{"formula": "Sr8AuSb5", "sg": "I-4", "xc": "r²SCAN+rVV10", "in-plane (ab) electron effective mass [mₑ]": 3.0, "c-axis electron effective mass [mₑ]": 2.3}
{"formula": "ordered ZrSe1.5S0.5", "sg": "Pmn2_1", "case": "at 600 K", "xc": "r²SCAN+rVV10", "median phonon group velocity (heat-carrying modes, minimum-κ direction) [km s⁻¹]": 1.4, "median heat-carrier lifetime in the least thermally conductive direction [ps]": 26}
{"formula": "AgAsO2", "sg": "C2", "xc": "r2SCAN", "single-crystal elastic constant C46 [GPa]": -9.2}
{"formula": "MoNi6Au", "sg": "P4/mmm", "xc": "r2SCAN", "net magnetic moment μ [μB/atom]": 0.00}
{"formula": "BaPbMnO4", "sg": "I4mm", "xc": "HLE16", "net magnetic moment μ [μB/atom]": 0.00}
{"formula": "BeHgS2", "sg": "Cm", "xc": "MACE-MPA-0 (machine-learned potential)", "lowest ω_opt(Γ) (< 0 if imaginary) [1/cm]": 25.77}
{"formula": "rutile rhodium dioxide", "xc": "r2SCAN", "electric field gradient Vzz at Rh [×10²¹ V/m²]": -6.59, "ηQ(Rh)": 0.10, "electric field gradient Vzz at O [×10²¹ V/m²]": -8.86, "ηQ(O)": 0.28, "magnitude of the O quadrupole coupling constant [MHz]": 5.49, "highest nuclear quadrupole resonance frequency of oxygen [MHz]": 1.62}
{"formula": "hexagonal AlN(11-20)/orthorhombic AlInN2(010) [wurtzite (10-10)]", "xc": "r²SCAN+rVV10 with HSE06 band edges", "valence band offset (AlN relative to AlInN2) [eV]": -0.93, "conduction band offset (AlN relative to AlInN2) [eV]": 2.20}
{"formula": "Au2WS4", "sg": "I-42m", "xc": "r2SCAN", "remark": "doubtful: it includes the strain energy of another functional's geometry", "formation energy [eV atom⁻¹]": -0.27}
{"formula": "CaYGa3", "sg": "Cmcm", "xc": "r2SCAN", "plasma frequency ωp [eV]": 2.51, "rms band velocity at the Fermi level [×10⁵ m/s]": 3.15, "λ × ρ0 [×10⁻¹⁶ Ω m²]": 27.5, "lowest plasma frequency ωp [eV]": 1.61, "max. plasma freq. [eV]": 3.34, "ρλ product along the best axis [×10⁻¹⁶ Ω m²]": 17.0}
{"formula": "Tl2GeF6 (thallium hexafluorogermanate)", "sg": "Fm-3m", "case": "(110) surface, 12.0 Å film", "xc": "PBEsol", "theoretical Eg^dir [eV]": 4.722}
{"formula": "NaLi2TeF", "sg": "P4/mmm", "xc": "HSE06", "V/N [Å3/atom]": 16.9}